| Formula | Space group | Method | Bulk resistivity times mean free path along the axis where the product is largest [×10⁻¹⁶ Ω m²] |
|---|---|---|---|
| tetragonal HfSc3Zn2 | P4/mmm, tetragonal | r2SCAN | 31.6 |
| La2YScBi4 | P2/m | r2SCAN+rVV10 | 110 |
| tetragonal Mg5Pd3 | I4/mcm, tetragonal | r2SCAN | 13.4 |
| RhIrO4 | I41md | r2SCAN | 14.4 |